rocksalt BaS / LDA / cell volume (8 atoms): 250.8 Å³